First-principles data

Sn$_2$NiPdAg$_4$ in Pm, #6 | MACE-MPA-0 (machine-learned potential) | conventional cell volume (8 atoms): 142.2 Å³
NiMnSe$_2$ in P-3m1, #164 | r²SCAN | volume of the conventional unit cell (4 atoms): 74.59 Å³ | volume per atom: 18.65 Å³
Pt$_4$Co$_2$Fe$_3$ in C2/m, #12 | EAM (force field) | unit cell volume: 226.4 Å³ | number of formula units Z: 2
Zn$_5$S$_4$Te in R-3m, #166 | PET-MAD-S 1.6 (machine-learned potential) | cell volume (hexagonal axes): 526.0 Å³ | number of formula units Z: 3
RhCa$_2$ in I4/mcm, #140 | PET-OMat-S (machine-learned potential) | volume of the unit cell (12 atoms): 313.3 Å³ | volume per atom: 26.11 Å³
TiRh2Al5 in P2/m | r²SCAN | unit-cell volume (8 atoms): 117.0 Å³ | volume per atom: 14.63 Å³
PbSi$_4$C$_5$ in P3m1, #156 | PBEsol | cell volume (Z = 1): 117.1 Å³
BaGe$_2$PN$_5$ in Pna2$_1$, #33 | r²SCAN+rVV10 | unit cell volume: 476.3 Å³ | number of formula units Z: 4
LiGaS2 in Fdd2 | SOGGA | unit cell volume (32 atoms): 624.1 Å³
Mg2ZnTe3 in Cc | PET-MAD-S 1.6 (machine-learned potential) | cell volume (24 atoms): 765.8 Å³
Bi$_6$Nb$_5$Ta in Cm, #8 | r²SCAN | unit cell volume (Z = 2): 551.7 Å³
PuCuCsSe$_3$ in Cmcm, #63 | r²SCAN+rVV10 | cell volume: 690.5 Å³ | number of formula units Z: 4
ZrHfN in Pmn2$_1$, #31 | r²SCAN | cell volume V: 94.50 Å³ | number of atoms in the cell: 6
Mg$_2$TlNaF$_6$ in P4/mmm, #123 | r²SCAN | volume of the conventional unit cell (10 atoms): 126.6 Å³
V$_2$Hf$_2$CN$_3$ in Cmmm, #65 | r²SCAN | unit cell volume (Z = 2): 167.7 Å³ | volume per atom: 10.48 Å³
NbLi$_3$S$_3$Se in R3m, #160 | HSE06 | conventional cell volume (hexagonal axes): 690.2 Å³ | number of formula units Z: 3
C6H6N4NiS2 in P212121 | r²SCAN+rVV10 | volume of the unit cell: 934.0 Å³ | number of atoms in the cell: 76
CuPSe in Pmn2$_1$, #31 | HSE06 | unit cell volume: 107.0 Å³ | number of atoms in the cell: 6
NiFe$_2$O$_4$ (diiron nickel tetraoxide) in C2/m, #12 | r²SCAN+U | volume of the conventional unit cell (Z = 8): 588.0 Å³ | volume per atom: 10.50 Å³
AlPO$_4$ (aluminium orthophosphate) in Pnma, #62 | r²SCAN+U | cell volume V: 242.9 Å³ | number of atoms in the cell: 24 | volume per atom: 10.12 Å³
Ga$_3$AlAs$_3$Bi in R3m, #160 | PET-MAD-S 1.6 (machine-learned potential) | conventional cell volume (hexagonal axes, 24 atoms): 599.2 Å³
SrLi2O2 in I41/amd | r²SCAN+D4 | conventional cell volume (20 atoms): 269.9 Å³ | volume per atom: 13.49 Å³
Al$_5$CuLa in P4/mmm, #123 | r²SCAN+SOC | unit cell volume: 134.0 Å³ | number of atoms in the cell: 7
CdSb in Pbca | PET-OMat-S (machine-learned potential) | unit-cell volume: 483.5 Å³ | number of atoms in the cell: 16